Compound, Symmetry, Case, Method, Result, experiment
LuSbI₆, "C2, no. 5", -, rVV10, bulk modulus 14 GPa, -
NiRh2Pt6, C2/m, -, DFT-r2SCAN, elastic constant (C46) 7.5 GPa, -
alpha-Sm₂S₃, "Pnma, no. 62", -, DFT-r2SCAN, electron Frohlich coupling 1.02; electron polaron binding 37 meV; electron polaron mass 0.46 m_e; mean longitudinal polar phonon 36 meV, -
Ca₄Sn₃GeN₈, "R3̄m, no. 166", -, DFT-r2SCAN, energy above hull 102 meV/atom; cohesive energy 4.32 eV/atom; density 5.76 g/cm³; formation energy with spin-orbit coupling -0.549 eV/atom, -
W₃O₇(PO₄), "P2₁2₁2₁, no. 19", "(001) surface, top layer O, then WO, O, O and WO", DFT-r2SCAN, work function 6.27 eV, -
Ba₂Bi₂Si₄O₁₃, "C2/c, no. 15", at 600 kelvin, DFT-r2SCAN, lattice thermal conductivity 1.1 W/(m K); isotopically pure lattice thermal conductivity 1.1 W/(m K); lattice thermal conductivity in 100 nm grains 1.1 W/(m K); lattice thermal diffusivity 0.45 mm²/s; isochoric heat capacity 2.56 MJ/(m³ K); heat capacity weighted anharmonic linewidth percent of frequency 5.8, -
Ba₂CaWO₆, "I4/m, no. 87", "O-site N, Wyckoff 4e, fractional coordinates (0, 0, 0.27), defect formation energy minimized over allowed chemical potentials", r2SCAN with HSE06 band edges, formation energy with Fermi level at valence band top (charge +3) -2.08 eV; formation energy with Fermi level at valence band top (charge +2) -1.46 eV; formation energy with Fermi level at valence band top (charge 0) 2.08 eV; formation energy with Fermi level at valence band top (charge -1) 3.87 eV, -
TiP, "P6₃/mmc, no. 194", -, DFT-r2SCAN, energy of formation -1.31 eV per atom, "formation enthalpy -283 kJ/mol (hexagonal, 298 K)"
CaBiRh2O6, R3, -, DFT-r2SCAN, states at the Fermi level per eV per atom of its element (Ca 3d) 0.023; states at the Fermi level per eV per atom of its element (Bi 6s) 0.19; states at the Fermi level per eV per atom of its element (Bi 6p) 0.17; states at the Fermi level per eV per atom of its element (Rh 4d) 1.00; states at the Fermi level per eV per atom of its element (O 2p) 0.28, -
Rh₂PdGa₂, "P4/mbm, no. 127", -, DFT-r2SCAN, field gradient Vzz (Rh) -1.94 ×10²¹ V/m²; field gradient's asymmetry (Rh) 0.75; field gradient Vzz (Pd) -4.47 ×10²¹ V/m²; field gradient's asymmetry (Pd) 0.00; quadrupole coupling size (Pd) 71.3 MHz; highest NQR line (Pd) 21.4 MHz, -
CdSb, "Pbca, no. 61", -, DFT-PBEsol, lattice constant a 6.439 Å; lattice constant b 8.256 Å; lattice constant c 8.544 Å, "a = 6.47 Å (300 K, on the paper's own axes)"
ZrCu₈In₃, "P3m1, no. 156", -, DFT-r2SCAN, colour CIELAB (L*) 86; colour CIELAB (a*) 0.00; colour CIELAB (b*) 8; colour CIELAB (C*) 8, -